Calculated properties

r²SCAN shifted to the HSE06 gap run on CsVO₂(NO₃)₂ (space group P2₁2₁2₁) finished: refractive index at 589 nm (along a) = 1.73, refractive index at 589 nm (along b) = 1.79, refractive index at 589 nm (along c) = 1.79
DFT (PBEsol) run on Ca₃PBr₃ (space group Pm3̄m), ε_[001] = -1%, uniaxial finished: lowest optical phonon at the zone centre (negative if imaginary) = 35.09 cm⁻¹, mean electronic relative permittivity = 5.221, long-wavelength refractive index (mean over directions) = 2.285
r²SCAN+U run on Ca2TiReO6 (space group P21/m) finished: electron mass (at 22° from [10−1]) = 2.4 m_e, electron mass (at 23° from a) = 3.4 m_e, electron mass (along b) = 5.2 m_e
r²SCAN+rVV10 with HSE06 band edges run on InSb(100) [F4̄3m]/ScN(100) [Fm3̄m] heterostructure finished: valence offset (film less substrate) = 0.957 eV, conduction offset (film less substrate) = 0.123 eV
DFT (r2SCAN) run on Hf₆RhSb₂ (space group P6̄2m) finished: electron phonon coupling lambda = 0.38, three lowest branches share of lambda = 29 %, superconducting temperature = 0.15 K, superconducting temperature anisotropic = 0.17 K, superconducting temperature by McMillan's formula = 0.17 K, superconducting temperature by Allen and Dynes formula = 0.18 K
r²SCAN+rVV10 run on Cs₃KIn₂Cl₆ (space group C2/m) finished: electron mass (at 8° from a) = 0.67 m_e, electron mass (along b) = 0.68 m_e, electron mass (at 8° from the normal to the ab plane) = 0.80 m_e
DFT (r2SCAN) run on Ti₄Ta₄Se₃S (space group I4mm) finished: density of states within about 0.4 eV of the Fermi level = 0.534 states/eV per atom
DFT (r2SCAN) run on KSc(SeO3)2 (space group P63mc) finished: energy of formation = -1.9 eV/atom
DFT-LDA run on Cr₅B₃ (space group I4/mcm) finished: lattice constant a = 5.344 Å, lattice constant c = 9.765 Å; vs measured: a = 5.46 Å (Cr5B3 type)
DFT (r2SCAN) run on ScRh₂Sn (space group I4/mmm) finished: nearest neighbours (Rh–Sn) = 2.78 Å, nearest neighbours (Sc–Rh) = 2.78 Å
r²SCAN+U run on Fe3B7O13Cl (space group R3c) finished: isochoric specific heat at 298 K = 0.669 J/(g K)
r²SCAN+rVV10 run on TaPt₂Se₃ (space group P2₁/m) finished: absorption of a small sphere in water (400 to 700 nm) = 11 μm²/μm³, absorption of a small sphere in water (700 to 1350 nm) = 5.6 μm²/μm³
DFT (r2SCAN) run on Rb₂AcReN₄ (space group Pmn2₁) finished: field gradient Vzz (Re) = 14.3 ×10²¹ V/m², field gradient's asymmetry (Re) = 0.81, quadrupole coupling size (Re) = 670 MHz, highest NQR line (Re) = 183 MHz
MACE-MPA-0 (machine-learned potential) run on SrRhO₃ (space group P6₃/mmc) finished: volume = 14 Å³/atom
r²SCAN+rVV10 with HSE06 band edges run on W₃Se₄S₂ (space group P6̄m2), F atom occupying a Se lattice site, Wyckoff position 2g (0, 0, 0.4), chemical potential limit giving the lowest defect formation energy (remark: further charges may be stable; The perfect crystal gains by a distortion that a defect or a carrier set off in another calculation, so it is probably unstable at 0 K, and these numbers are for the undistorted form) finished: formation energy with Fermi level at valence band top (charge +1) = 0.88 eV, formation energy with Fermi level at valence band top (charge -1) = 3.39 eV
DFT (r2SCAN) run on Hf5Ga2Bi (space group I4/mcm) finished: permittivity at 633 nm (ε1) = 4.5, permittivity at 633 nm (ε2) = 16